| formula | space group | method | remark | result |
|---|---|---|---|---|
| ordered InP0.75As0.25 | #6 | r²SCAN | - | conventional cell volume (8 atoms) 211.1 Å³ |
| NdAuTe | #129 | r2SCAN+rVV10 | - | conventional cell volume (Z = 2) 163.9 Å³ |
| CdSnN2 | #166 | r²SCAN | - | conventional cell volume (hexagonal axes) 152.7 Å³; number of formula units Z 3 |
| SrHfSiO5 | C2/c | r²SCAN | - | conventional cell volume (Z = 4) 427.2 Å³; volume per atom 13.35 Å³ |
| Al4P3As | #8 | GGA-PBE | - | conventional cell volume 344.9 Å³; number of formula units Z 2 |
| Li2CuBr3 | #164 | PET-OMat-S (machine-learned potential) | - | conventional cell volume (Z = 1) 122.4 Å³ |
| C14H18Ag2Cl4N2 | C2/m | SevenNet-l3i5+D3(BJ) (machine-learned potential) | doubtful: it relaxed to a cell whose proportions differ from the given one's by over 8% | conventional cell volume 839.3 Å³; number of atoms in the cell 80 |
| TaSiGeC | #160 | PW91 | - | conventional cell volume (hexagonal axes) 204.4 Å³; number of formula units Z 3 |
| Eu3Bi2Te2S4 | #166 | r2SCAN+rVV10 | - | conventional cell volume (hexagonal axes) 933.2 Å³; number of atoms in the cell 33 |
| SrLa2Te2F4 | I4/mmm | r2SCAN+SOC | - | conventional cell volume 382.6 Å³; number of atoms in the cell 18; volume per atom 21.26 Å³ |
| CsLiHgF6 | #162 | PET-MAD-S 1.6 (machine-learned potential) | - | conventional cell volume (Z = 2) 325.8 Å³ |
| Zr2TeBr6 | C2/m | r2SCAN+rVV10 | - | conventional cell volume 1159 Å³; number of atoms in the cell 36; volume per atom 32.20 Å³ |
| NaBiSe2 | #15 | r²SCAN | - | conventional cell volume 437.1 Å³; number of formula units Z 4 |
| TlBi | #141 | r2SCAN+rVV10 | - | conventional cell volume (Z = 4) 244.7 Å³ |
| RbSrBi | #129 | r2SCAN+D4 | - | conventional cell volume (Z = 2) 285.6 Å³ |
| Cs2GeTeS2 | #12 | r2SCAN+rVV10 | - | conventional cell volume 881.5 Å³; number of formula units Z 4; volume per atom 36.73 Å³ |